Calculated properties

Compound, Symmetry, Theory, Calculated band gap [eV]
CuAsO3, C2/m, HSE06, 1.25
monoclinic NaGdCu8Mg2Si4Te4Se12, "Pm, #6", HSE06, 1.64